Simulation summary

interface between largely disordered Al3Y and amorphous HfO2, with 7 interfacial O atoms per nm²; r²SCAN with HSE06 band edges (remark: a learned potential made the glass; doubtful); p-type Schottky barrier: 4.617 eV
a-Al0.74Si0.19P0.07O1.665; r²SCAN+rVV10 (remark: a learned potential made the glass); density ρ: 2.971 g/cm^3; E-modulus: 130.114 GPa; mean cation coordination number: 4.473; average bond distance: 1.764 angstrom; formation energy E_f: -3.088 eV per atom
SnAu2H8 [P-1], under uniaxial strain of +1.6% in the [100] direction, other dimensions fixed; r²SCAN+D3(BJ); strain energy: 0.199 meV per atom; uniaxial tensile stress (negative in compression): 0.682 GPa
Ba(N3)Br [P21/m]; r2SCAN meta-GGA; a-axis hole effective mass: 2.7 m0; effective mass of holes in the b direction: 3.8 m0; out-of-plane hole effective mass (⊥ ab): 16 m0
NiCu4 [I4/m], at the lattice parameters of TiCu4; DFT (PBEsol); lowest optical-branch frequency at the BZ center (negative for an imaginary mode): 139.7 1/cm
Fm-3m ZrC(100) on I41/amd Mo2N(001); r²SCAN+rVV10; ideal work of separation (W_sep): 2.48 J m⁻²; shortest distance across the interface: 2.07 angstrom; contact potential difference: 0.40 eV
Cu2CdSiSeS3 [Cm]; r2SCAN meta-GGA; r²SCAN bandgap excluding SOC: 1.24 eV
CsBiNb2O7 [Pmc21]; r2SCAN meta-GGA (remark: signs depend on the cell's orientation); second harmonic generation (SHG) coefficient d33: -8.65 pm/V; second harmonic generation (SHG) coefficient d32: -1.60 pm/V; second harmonic generation (SHG) coefficient d31: 0.07 pm/V
BiTiS2 [P3m1]; r²SCAN+rVV10; electronic density of states N(E_F) with SO coupling: 0.57 per eV per atom
Dy2RuB6 [Pbam]; r2SCAN meta-GGA; plasma energy ħω_p: 1.64 eV; RMS Fermi velocity: 3.58 ×10⁵ m/s; λ × ρ_0: 71.0 ×10⁻¹⁶ Ω m²; minimum plasma frequency: 1.20 eV; maximum Drude plasma frequency: 1.84 eV; resistivity × MFP along the best axis: 58.4 ×10⁻¹⁶ Ω m²
TaNiB [P21/m]; r2SCAN meta-GGA; imaginary part of the interband dielectric function at 3 eV: 19; imaginary part of the interband dielectric function at 5 eV: 10
Sr4Ta3O10 [I4/mmm]; r2SCAN meta-GGA; shear modulus: 77 GPa; E-modulus: 200 GPa
Cr8NiPd [Cmmm]; DFT (PBEsol) (remark: doubtful); electronic density of states near the Fermi level (within about 0.4 eV): 0.884 states/eV per atom; highest zone-center phonon frequency of the computed cell: 342.8 1/cm; largest local spin magnetic moment μ_spin: 0.830 μ_B
Rb3PaTe4 [Cmmm]; r²SCAN+rVV10; calculated band gap: 0.8 eV
monoclinic ZrO2 [P21/c], Ti on Zr's site next to a vacancy of Zr; r2SCAN meta-GGA (remark: the host may rearrange around Ti_Zr–v_Zr(0); Ti_Zr–v_Zr can rearrange into a lower defect); metastable E(0/-) - E_VBM: 1.17 eV
Mg6AgZn2 [P-3m1]; r2SCAN meta-GGA; V/N: 19 Å^3/atom
Cs3Ce3SnS8 [R-3m]; r²SCAN+rVV10; Ce local moment: 0.82 μ_B
Hf2MoAl3 [R-3m]; r2SCAN meta-GGA; V/N: 17 Å^3/atom
BaAg2SiTeSe3 [P1]; r²SCAN+rVV10; average QTAIM charge of Ag: 0.25 e; average QTAIM charge of Ba: 1.48 e; average QTAIM charge of Si: 1.93 e; average QTAIM charge of Te: -0.67 e; average QTAIM charge of Se: -1.08 e
Fe6Ni5Pd [Cmmm]; r2SCAN meta-GGA; electric field gradient V_zz at Pd: -0.57 ×10²¹ V/m²; asymmetry parameter of the electric field gradient at Pd: 0.01; absolute value of eQV_zz/h at the palladium nucleus: 9.08 MHz; highest-frequency Pd NQR line: 2.73 MHz
ZrCoRh2 [P4/mmm]; DFT (PBEsol); density ρ: 10.44 g/cm^3; energy relative to competing phases: 66 meV per atom; total density of states (TDOS) at E_F: 1.12 per eV per atom
YSc3O6 [Ia-3], substitutional nitrogen on the oxygen site, under the most favorable growth conditions for the defect; r²SCAN with HSE06 band edges (remark: further charges may be stable); formation energy with the Fermi level at midgap: 1.74 eV
Zr2Ag [P4/nmm]; r2SCAN meta-GGA; electric field gradient V_zz at Ag: -4.36 ×10²¹ V/m²; asymmetry parameter of the electric field gradient at Ag: 0.00
MnSbS2 [R-3m]; r2SCAN meta-GGA; perceptual lightness L*: 76; CIELAB a*: 1; CIELAB b* (+ yellow, − blue): 4; C* value in CIELAB color space: 4
SrMg6In6 [Immm]; r2SCAN meta-GGA; stiffness matrix element C44: 26.0 GPa; stiffness matrix element C55: 24.1 GPa; stiffness matrix element C66: 26.6 GPa
LiSnBr3 [Cmc21], two-dimensional crystal, thickness 1 layer; rev-vdW-DF2; E_vac − E_CBM: 3.9 eV
Ca4Hf4O11 [Pm], at 600 K; r2SCAN meta-GGA; median heat-carrier MFP: 16 nm; median speed of heat-carrying phonons: 3.0 km/s; median heat-carrier lifetime: 4.1 ps
monoclinic HfO2 [P21/c], substitutional sulfur on the oxygen site adjacent to substitutional tin on the hafnium site; PBE0 (remark: S_O–Sn_Hf(+8) has rearranged away from the named sites; the host may rearrange around S_O–Sn_Hf(+8); S_O–Sn_Hf(+8) may not be converged; the host may rearrange around S_O–Sn_Hf(+6); S_O–Sn_Hf(+6) may not be converged; a level of S_O–Sn_Hf may be missing); E(8+/6+) - E_VBM: 0.65 eV
CuZnSn2As4 [I-4], 119Sn Mössbauer parameters; r²SCAN+rVV10; mean isomer shift δ with respect to CaSnO3 or SnO2: 1.90 mm/s
Ag3CuIn4Te8 [P-4], at 300 K; r²SCAN+rVV10; frequency at 50% cumulative lattice thermal conductivity: 18 1/cm; frequency at 90% cumulative lattice thermal conductivity: 66 1/cm
(1 1 -1) LuYO3 surface [C2], Lu2YO3 termination above LuO3, from the bulk band edges; HSE06 hybrid DFT; E_vac − E_CBM: 0.4 eV
Ra2OBrF [P3m1]; r²SCAN+rVV10; calculated band gap: 2.7 eV